First-principles data

* Ir4NbPt (space group F-43m, No. 216): PET-OMat-S (machine-learned potential) unit cell volume (Z = 4) 385.9 Å³, volume per atom 16.08 Å³
* NiZn7 (space group Fm-3m, No. 225): SevenNet-0 (machine-learned potential) unit cell volume 444.6 Å³, number of formula units Z 4
* HfRu3 (space group Pm-3m): PET-OMat-S (machine-learned potential) unit cell volume 61.38 Å³, number of atoms in the cell 4
* CrB-type CaSi (space group Cmcm, No. 63): GGA-PBE unit cell volume 190.9 Å³, number of atoms in the cell 8
* FeIr (space group R-3m, No. 166): LDA unit cell volume (hexagonal axes, 6 atoms) 74.26 Å³, volume per atom 12.38 Å³
* Ba2S3 (space group I4_1md, No. 109): r²SCAN+rVV10 unit cell volume (Z = 4) 569.4 Å³, volume per atom 28.47 Å³
* C3InNSi3 (space group Pm, No. 6): PET-OMat-S (machine-learned potential) unit cell volume 92.48 Å³, number of formula units Z 1
* AgAu6Cu (space group P4/mmm, No. 123): r²SCAN unit cell volume 134.2 Å³, number of formula units Z 1